## SrIr2Ga3 (Cmcm)
DFT (r2SCAN) results
ε$_1$ at 633 nm: -6.7
imaginary part of the relative permittivity at 633 nm: 12